{"compound": "MgHf₂Rh₂", "space_group": "#127", "method": "r²SCAN", "absorption of a small sphere in water (400 to 700 nm) [μm²/μm³]": 15, "absorption of a small sphere in water (700 to 1350 nm) [μm²/μm³]": 7.9}
{"compound": "Sc₄Mg₂Zr", "space_group": "#65", "method": "r²SCAN", "absorption of a small sphere in water (400 to 700 nm) [μm²/μm³]": 21, "absorption of a small sphere in water (700 to 1350 nm) [μm²/μm³]": 4.7}
{"compound": "CuGe", "space_group": "#194", "method": "r²SCAN", "absorption of a small sphere in water (400 to 700 nm) [μm²/μm³]": 8.5, "absorption of a small sphere in water (700 to 1350 nm) [μm²/μm³]": 2.3}
{"compound": "SrAuZn", "space_group": "#187", "method": "r²SCAN", "absorption of a small sphere in water (400 to 700 nm) [μm²/μm³]": 23, "absorption of a small sphere in water (700 to 1350 nm) [μm²/μm³]": 9.4}
{"compound": "antiperovskite La3AlN", "space_group": "Pm-3m", "method": "r2SCAN+rVV10", "absorption of a small sphere in water (400 to 700 nm) [μm²/μm³]": 23, "absorption of a small sphere in water (700 to 1350 nm) [μm²/μm³]": 3.8}
{"compound": "Y4Ga5Si2", "space_group": "P2/m", "method": "r²SCAN", "absorption of a small sphere in water (400 to 700 nm) [μm²/μm³]": 14, "absorption of a small sphere in water (700 to 1350 nm) [μm²/μm³]": 6.6}
{"compound": "SrLaPd₅Ge₂", "space_group": "#123", "method": "r²SCAN", "absorption of a small sphere in water (400 to 700 nm) [μm²/μm³]": 21, "absorption of a small sphere in water (700 to 1350 nm) [μm²/μm³]": 7.4}
{"compound": "TiPtGa₂", "space_group": "#123", "method": "r²SCAN", "absorption of a small sphere in water (400 to 700 nm) [μm²/μm³]": 15, "absorption of a small sphere in water (700 to 1350 nm) [μm²/μm³]": 4.9}